CdNi$_{2}$O$_{4}$ (space group I4$_{1}$/amd) | Boltzmann equation in the hybrid HSE06 (remark: without scattering by spins) | max-to-min anisotropy ratio of the phonon thermal conductivity at 300 K from HSE06 BTE calculations: 1.88 | HSE06-BTE phonon thermal conductivity at 300 K, minimised over all directions: 7.41 W/m-K | average lattice thermal conductivity at 300 K (HSE06): 11.7 W/m-K